First-principles data

[r2SCAN] La2Pd4Pt2Ge (I4/mmm): principal component of the electric field gradient at the lanthanum site = 5.00 ×10²¹ V/m², EFG asymmetry parameter η at the La site = 0.00, La quadrupolar coupling constant CQ (absolute value) = 24.9 MHz, highest La NQR frequency = 5.34 MHz, principal component of the electric field gradient at the palladium site = -8.60 ×10²¹ V/m², EFG asymmetry parameter η at the Pd site = 0.26
[r2SCAN] RbNdP4O12 (#15): principal component of the electric field gradient at the rubidium site = -2.66 ×10²¹ V/m², EFG asymmetry parameter η at the Rb site = 0.75, Rb quadrupolar coupling constant CQ (absolute value) = 8.60 MHz, highest Rb NQR frequency = 4.69 MHz